Computed values

tetragonal Hf₃Si₂ (P4/mbm, No. 127) was studied in DFT (PBEsol), where its unit cell volume equals 175.7 Å³, its number of formula units Z equals 2 and its volume per atom equals 17.57 Å³.
monoclinic Ba₂In₂Bi₂As (C2/m, No. 12) was studied in r²SCAN+rVV10, where its cell volume V equals 467.2 Å³ and its number of atoms in the cell equals 14.
Within MEAM (force field), orthorhombic Ti₂Al₃ (Fmmm, No. 69) is found to have a conventional cell volume of 330.7 Å³ and a number of formula units Z of 4.
Ca2La4Pd3Pt3 (I4/mmm) was studied in PET-OMat-S (machine-learned potential), where its unit cell volume (Z = 2) equals 574.9 Å³.
orthorhombic HfN (Immm, No. 71) was studied in PET-OMat-S (machine-learned potential), where its unit cell volume (Z = 2) equals 46.60 Å³ and its volume per atom equals 11.65 Å³.
monoclinic Pd₈Cu₃ (C2/m, No. 12) was studied in SevenNet-0 (machine-learned potential), where its unit-cell volume (22 atoms) equals 320.7 Å³.
tetragonal ScAsO₄ (I4₁/a, No. 88) was studied in optB88-vdW, where its unit cell volume (24 atoms) equals 255.1 Å³.
Within r2SCAN meta-GGA, zinc-blende BeS (F-43m) is found to have a unit cell volume of 115.4 Å³ and a number of formula units Z of 4.
Within r2SCAN meta-GGA, orthorhombic YAuGa (Pnma, No. 62) is found to have a cell volume V (Z = 4) of 246.6 Å³ and a volume per atom of 20.55 Å³.
monoclinic CaMnHf₂Se₆ (C2/m, No. 12) was studied in r2SCAN meta-GGA, where its volume of the conventional unit cell (40 atoms) equals 1023 Å³.
Within r2SCAN meta-GGA, cubic NaIn₂O₄ (Fd3̄m, No. 227) is found to have a cell volume (56 atoms) of 791.3 Å³.
Within r2SCAN meta-GGA, trigonal Y₂Mg₃Au₄ (P3̄m1, No. 164) is found to have a cell volume (9 atoms) of 189.0 Å³.